Crystal & Space group & System & Functional & Result \\
\hline
Cd2SiO4 & I4/mmm & - & DFT-HSE06 & lowest q = 0 optical phonon frequency ν_opt (minus sign if imaginary) 97.98 cm-1 \\
Pt3CaB2 & P6/mmm & - & DFT-PBEsol & lowest q = 0 optical phonon frequency ν_opt (minus sign if imaginary) -41.15 cm-1 \\
MoZr5Si4 & P4/m & - & DFT-PBEsol & lowest q = 0 optical phonon frequency ν_opt (minus sign if imaginary) 121.2 cm-1; ab-plane electron-phonon resistivity at 300 K 17.92 μΩ cm; phonon-limited resistivity along the c axis at 300 K 19.94 μΩ cm; electron-phonon coupling parameter 0.206; electronic mean free path at T = 300 K 10.76 nm \\
Zr3ScN & Pm-3m & - & DFT-PBEsol & lowest q = 0 optical phonon frequency ν_opt (minus sign if imaginary) 148.7 cm-1 \\
Al2Cu2SeS3 & C2 & - & DFT-r2SCAN & lowest q = 0 optical phonon frequency ν_opt (minus sign if imaginary) 75.18 cm-1 \\
CdI2-type SiS2 & P-3m1 & under biaxial strain of +1.5% in the (0001) plane & DFT (LDA) & lowest q = 0 optical phonon frequency ν_opt (minus sign if imaginary) 234.3 cm-1 \\
CaCuPtSi2 & I-4m2 & -1.2% biaxial strain in the (001) plane & PET-OMAD-S (machine-learned potential) & lowest q = 0 optical phonon frequency ν_opt (minus sign if imaginary) 113.2 cm-1 \\
Sn4Sr & I4/mmm & - & DFT-HSE06 & lowest q = 0 optical phonon frequency ν_opt (minus sign if imaginary) 35.02 cm-1 \\